r²SCAN+rVV10 predicts that K2CaMgSb2 [P-4m2] (calculated at 600 K) has a median mean free path of heat-carrying phonons of 11 nm, a median group velocity of heat-carrying phonons of 2.0 km s⁻¹ and a median phonon scattering time for heat-carrying modes of 5.2 ps.

r²SCAN gives ErZnAsO [P4/nmm] (calculated at 300 K) a median mean free path of heat-carrying phonons of 17 nm, a median group velocity of heat-carrying phonons of 2.2 km s⁻¹ and a median phonon scattering time for heat-carrying modes of 8.3 ps.

r²SCAN predicts that BiIn2IrO8 [Cmmm] (calculated at 300 K) has a median mean free path of heat-carrying phonons of 57 nm, a median group velocity of heat-carrying phonons of 2.9 km s⁻¹ and a median phonon scattering time for heat-carrying modes of 18 ps.

r²SCAN predicts that CuZnCr4Se8 [F-43m] (calculated at 600 K) has a median mean free path of heat-carrying phonons of 39 nm, a median group velocity of heat-carrying phonons of 2.3 km s⁻¹ and a median phonon scattering time for heat-carrying modes of 16 ps.

r²SCAN predicts that Ca2ZnAs2 [Cmc21] (calculated at 300 K) has a median mean free path of heat-carrying phonons of 21 nm, a median group velocity of heat-carrying phonons of 2.4 km s⁻¹ and a median phonon scattering time for heat-carrying modes of 8.0 ps.

r²SCAN predicts that 21R-SiC [R3m] (at 300 K) has a median mean free path of heat-carrying phonons of 580 nm, a median group velocity of heat-carrying phonons of 7.2 km s⁻¹ and a median phonon scattering time for heat-carrying modes of 82 ps.

r²SCAN+rVV10 gives Sr3InP3 [Pnma] (calculated at 300 K) a median mean free path of heat-carrying phonons of 27 nm, a median group velocity of heat-carrying phonons of 2.2 km s⁻¹ and a median phonon scattering time for heat-carrying modes of 12 ps.

r²SCAN+rVV10 gives Cu2GeTe3 [Imm2] (calculated at 300 K) a median mean free path of heat-carrying phonons of 110 nm, a median group velocity of heat-carrying phonons of 2.0 km s⁻¹ and a median phonon scattering time for heat-carrying modes of 54 ps.

r²SCAN gives Ba2HfSnO6 [Fm-3m] (calculated at 300 K) a median mean free path of heat-carrying phonons of 19 nm, a median group velocity of heat-carrying phonons of 2.9 km s⁻¹ and a median phonon scattering time for heat-carrying modes of 9.0 ps.

r²SCAN+U gives Sr2MnHfO6 [I4/m] (calculated at 300 K) a median mean free path of heat-carrying phonons of 3.1 nm, a median group velocity of heat-carrying phonons of 2.6 km s⁻¹ and a median phonon scattering time for heat-carrying modes of 1.4 ps.

r²SCAN gives GaTaO4 [C2/m] (calculated at 600 K) a median mean free path of heat-carrying phonons of 20 nm, a median group velocity of heat-carrying phonons of 2.7 km s⁻¹ and a median phonon scattering time for heat-carrying modes of 5.5 ps.

r²SCAN predicts that YMnS3 [Pnma] (calculated at 300 K) has a median mean free path of heat-carrying phonons of 12 nm, a median group velocity of heat-carrying phonons of 2.5 km s⁻¹ and a median phonon scattering time for heat-carrying modes of 4.1 ps.

r²SCAN predicts that Ca2Al2SiO7 [P21] (calculated at 300 K) has a median mean free path of heat-carrying phonons of 4.1 nm, a median group velocity of heat-carrying phonons of 3.1 km s⁻¹ and a median phonon scattering time for heat-carrying modes of 1.3 ps.

r²SCAN predicts that RbBe2PH2 [Cmcm] (calculated at 600 K) has a median mean free path of heat-carrying phonons of 5.6 nm, a median group velocity of heat-carrying phonons of 3.6 km s⁻¹ and a median phonon scattering time for heat-carrying modes of 1.2 ps.

r²SCAN predicts that Ti2Cu [I4/mmm] (calculated at 300 K) has a median mean free path of heat-carrying phonons of 14 nm, a median group velocity of heat-carrying phonons of 3.0 km s⁻¹ and a median phonon scattering time for heat-carrying modes of 4.5 ps.

r²SCAN gives CuZrTiO5 [P212121] (calculated at 600 K) a median mean free path of heat-carrying phonons of 8.8 nm, a median group velocity of heat-carrying phonons of 3.2 km s⁻¹ and a median phonon scattering time for heat-carrying modes of 2.8 ps.